First-principles data

Formula; Space group; Theory; Distance to the convex hull [meV atom⁻¹]; Atomization energy per atom [eV/atom]; Total density of states (TDOS) at E_F [per eV per atom]; Unrenormalized Sommerfeld coefficient γ_0 [mJ/(mol K²)]; Density ρ [g/cm3]; Formation energy per atom including spin-orbit coupling [eV/atom]
Co2AsTe; P-6m2, #187; r2SCAN meta-GGA; 127; 3.69; 0.52; 4.92; 8.04; -0.036